{"compound": "Mg2WCu3", "space_group": "P4/mmm", "method": "MACE-MPA-0 (machine-learned potential)", "K0 [GPa]": 114}
{"compound": "V2MnSrNa2O8", "space_group": "P2_1/c, no. 14", "method": "r2SCAN+U", "K0 [GPa]": 72}